Computed values

Formula; Symmetry; Case; Theory; Remark; Result; observed
wurtzite-stannite CZTS; -; -; r2SCAN; -; "fixed-lattice dE_CBM/dT at 300 K -0.15 meV/K; ZPR_c at fixed lattice constants -34 meV; conduction band edge shift at 300 K (fixed lattice) -62 meV"; -
hexagonal Au5Ba; #191; -; r2SCAN; -; "EPC constant λ 0.71; percentage of the electron-phonon coupling constant λ from the three lowest branches 45 %; superconducting transition temperature 1.8 K; anisotropic superconducting transition temperature 1.9 K; McMillan Tc 2.0 K; superconducting transition temperature from the Allen–Dynes formula 2.0 K"; superconducting temperature 0.7 K
tetragonal GaIrMnNi; #119; -; r2SCAN; metallic, and in good metals electrons carry most of the heat; "B/G 2.46; vl 5.07 km/s; shear wave velocity 2.60 km/s; average sound velocity 2.92 km/s; Debye temperature TD 369 K; theoretical minimum κL 1.0 W/mK"; -
amorphous Se0.3Ge0.29As0.26Te0.15; -; -; r²SCAN with HSE06's shift; a learned potential made the glass; index of refraction at 1550 nm 3.460; -
V2RhGa; I4/mmm; -; r2SCAN; -; "mean atoms-in-molecules (AIM) charge on V 0.54 e; mean atoms-in-molecules (AIM) charge on Rh -0.91 e; mean atoms-in-molecules (AIM) charge on Ga -0.17 e"; -
rhombohedral Bi2Se3(0001) grown on rhombohedral KLaS2(0001); -; -; r²SCAN+rVV10; -; "ideal work of separation (W_sep) 0.295 J/m²; minimum interfacial distance 3.45 Å; interface dipole 2.33 eV"; -
triclinic C7H7NO3; #2; -; HSE06; -; "calculated minimum direct energy gap 3.23 eV; calculated Eg^SOC 3.06 eV"; -
rhombohedral Al2O3(11-23) with a tetragonal BiOF(001) overlayer; -; -; r²SCAN+rVV10 with HSE06 band edges; -; "hole barrier from BiOF into Al2O3 -0.487 eV; electron barrier from Al2O3 into BiOF -4.48 eV"; -
tetragonal CeO2TeY; #107; -; r2SCAN; -; "electric field gradient (EFG) Vzz at tellurium nuclei -1.83 ×10²¹ V/m²; Te-site field-gradient asymmetry parameter 0.15"; -
orthorhombic MgO2Zn; #26; at 300 K; r2SCAN; -; "a-axis lattice thermal conductivity 38 W/mK; LTC along the b-axis 28 W/mK; lattice thermal conductivity along the c axis 32 W/mK"; -
hexagonal GeIrPd; #186; -; optB88-vdW; -; mean density of states in a window of roughly ±0.2 eV centred on EF 0.443 states/eV per atom; -
cubic SiGe(110) grown on orthorhombic antiperovskite Sr3SiO(001); -; -; r²SCAN+rVV10; -; "ideal work of separation (W_sep) 1.51 J/m²; minimum interfacial distance 2.23 Å; interface dipole 2.74 eV"; -